DFT results

Crystal & Symmetry & Theory & Result \\
\hline
CaPdPtGa2 & P4/nmm & r2SCAN & occupation n_4p per Ga atom 2.3; DOS-weighted average of E − E$_F$ over occupied Ga 4p states -3.33 eV \\
Ba$_{12}$Pt$_5$As & C2/m, monoclinic & r2SCAN+rVV10 & occupation n_5p per Ba atom 6.0; DOS-weighted average of E − E$_F$ over occupied Ba 5p states -14.17 eV; occupation n_5d per Pt atom 9.5; DOS-weighted average of E − E$_F$ over occupied Pt 5d states -2.99 eV; occupation n_4s per As atom 1.8; DOS-weighted average of E − E$_F$ over occupied As 4s states -9.74 eV \\